Simulation summary

* SrLa3W3ReN12 in R3, #146: DFT-r2SCAN unit cell volume (hexagonal axes) 779.4 Å³, number of atoms in the cell 60